Computed values

Within r2SCAN meta-GGA, Hf₅Zr₂N₂ (C2/m) is found to have a minimum hafnium–nitrogen bond distance d_min of 2.22 Å and a minimum zirconium–nitrogen bond distance d_min of 2.31 Å.
Cr₅Te₆Se₂ (C2/m) was studied in r2SCAN meta-GGA, where its bulk modulus B equals 43 GPa.
Within r2SCAN+DMFT at 600 K with a fixed double counting, CrCoP (Pnma) (double counting: fixed, bands: r2scan, kelvin: 600) is found to have a magnetic-ion character at the poorer band edge in DMFT, set to 0 if gapless or if a wide band determines the gap of 0.00 %.
Within r2SCAN meta-GGA, Nb3Al2C (P4132) (at 300 K) is found to have a cutoff frequency for 50% of the phonon heat transport of 91 cm-1 and a cutoff frequency for 90% of the phonon heat transport of 165 cm-1.
Within r2SCAN+U, Fe₆O₅F₇ (C2) is found to have a conduction-band density-of-states effective mass of 19 m_e, an effective DOS N_c (T = 300 K) of 2.1e+21 cm⁻³, an energy difference from the first conduction band to the next with the same spin of 0.08 eV, an E_CBM(opposite spin) − E_CBM of 0.07 eV, a m_dh* of 15 m_e and a valence band effective density of states N_v at 300 K of 1.5e+21 cm⁻³.
Within r2SCAN+rVV10, Rb₂YPuS₄ (P2/m) is found to have a net magnetization of 0.62 Bohr magnetons per atom.
ZrTiAs₂ (P6₃mc) was studied in r2SCAN meta-GGA, where its density of states N(E) averaged over approximately E_F ± 0.2 eV equals 0.398 states/eV per atom.
chalcopyrite ZnSiAs₂ (I4̄2d) was studied in r2SCAN+rVV10, where its r2SCAN-BTE phonon thermal conductivity at 300 K, maximised over all directions equals 23.60 W/mK.